LuGa3 in Pm-3m; r²SCAN; volume of the unit cell (Z = 1): 72.16 Å³
BiCl3 in Pca21; r2SCAN+D4; volume of the conventional unit cell: 462.6 Å³; number of formula units Z: 4
Ru5Si in P2/m, #10; PET-OMat-S (machine-learned potential); cell volume: 82.09 Å³; number of atoms in the cell: 6
Ti3HfO8 in P2/m, #10; LDA; cell volume: 126.9 Å³; number of formula units Z: 1
Sr2BaS3 in P-3m1, #164; r²SCAN; unit-cell volume (6 atoms): 176.4 Å³
Al3Cu2NiHf2Y in Amm2, #38; r²SCAN; unit cell volume: 301.3 Å³; number of formula units Z: 2
NaCl-type strontium monoxide; PET-OMat-S (machine-learned potential); cell volume: 140.9 Å³; number of atoms in the cell: 8; volume per atom: 17.61 Å³
Ir3CoNb4 in Pm, #6; r²SCAN; unit-cell volume: 126.4 Å³; number of atoms in the cell: 8; volume per atom: 15.79 Å³
LaCuOS in P4/nmm; GGA-PBE; cell volume V: 136.6 Å³; number of formula units Z: 2
FeTi4Si3 in I4/mcm, #140; r²SCAN; volume of the conventional unit cell: 463.7 Å³; number of atoms in the cell: 32; volume per atom: 14.49 Å³
wurtzite beryllium selenide in P63mc, #186; PET-MAD-S 1.6+D3(BJ) (machine-learned potential); volume of the conventional unit cell (4 atoms): 67.81 Å³
NbMo2 in Fmmm; MACE-MPA-0 (machine-learned potential); cell volume V: 197.3 Å³; number of formula units Z: 4; volume per atom: 16.44 Å³
PbCs2F6 in P-3m1, #164; r2SCAN+rVV10; unit cell volume: 172.0 Å³; number of atoms in the cell: 9
TiZr3N4 in Pm-3m, #221; GGA-PBE; conventional cell volume: 92.26 Å³; number of atoms in the cell: 8; volume per atom: 11.53 Å³
SbAlAs2 in P3m1, #156; PET-OMat-S (machine-learned potential); unit cell volume (Z = 1): 111.7 Å³
In2SeS in R-3m; GGA-PBE; conventional cell volume (hexagonal axes): 294.1 Å³; number of formula units Z: 3
AlInPt2Cd4 in P-6m2, #187; HSE; unit cell volume: 155.9 Å³; number of atoms in the cell: 8
TiHfGe2 in Cmmm, #65; MACE-MPA-0 (machine-learned potential); unit cell volume: 139.5 Å³; number of formula units Z: 2
Rb2Cu2SSe in Amm2; LDA; volume of the conventional unit cell: 346.1 Å³; number of atoms in the cell: 12; volume per atom: 28.84 Å³
Co3Mo2Si Laves phase; GGA-PBEsol; volume of the conventional unit cell (Z = 2): 140.5 Å³; volume per atom: 11.71 Å³
Be2CuPd in Fm-3m, #225; r²SCAN; unit cell volume (16 atoms): 167.2 Å³
TiTa5N6 in Imm2, #44; PET-MAD-S 1.6 (machine-learned potential); conventional cell volume (Z = 2): 271.3 Å³
TiHf2CN2 in Imm2, #44; GGA-PBE; unit cell volume: 136.6 Å³; number of atoms in the cell: 12; volume per atom: 11.38 Å³
PtCaSrBa2 in P4/mmm, #123; r²SCAN; volume of the conventional unit cell: 237.0 Å³; number of formula units Z: 1; volume per atom: 47.41 Å³
Mo2Ti2WC5 in R3m, #160; GGA-PBEsol; unit cell volume (hexagonal axes): 302.1 Å³; number of formula units Z: 3
ZrTlB in P-6m2; r²SCAN; unit cell volume: 104.8 Å³; number of atoms in the cell: 6
Cr2Sb3 in C2/m, #12; r²SCAN; cell volume V (Z = 4): 463.8 Å³; volume per atom: 23.19 Å³
epsilon-gallium monotelluride in P-6m2, #187; CHGNet 0.3.0+D3(BJ) (machine-learned potential); unit cell volume: 237.5 Å³; number of formula units Z: 4
AlGa4ScN6 in P3m1, #156; r²SCAN; cell volume V: 140.5 Å³; number of formula units Z: 1
SrH2PbO2BrCl in Cm, #8; HSE03; volume of the unit cell: 308.2 Å³; number of formula units Z: 2
AlFe2Mn2WVSi in P-4m2, #115; r²SCAN; unit cell volume (Z = 1): 92.80 Å³
LaLiNa2Br6 in R3, #146; r2SCAN+rVV10; cell volume (hexagonal axes): 897.6 Å³; number of atoms in the cell: 30